Compound & Space group & Method & Unit-cell volume [Å³] & Number of formula units Z & Volume per atom [Å³] \\
\hline
InGaAl2N4 & P-42m & r²SCAN & 94.68 & 1 & 11.84 \\